Calculated properties

LDA (VWN) predicts that ZrNi₂Sb [Fm3̄m, no. 225] has a density of electronic states g(E) within roughly 0.2 eV on either side of the Fermi level of 0.373 states/eV per atom and a mean carrier speed at the Fermi energy of 6.005 10⁵ m/s.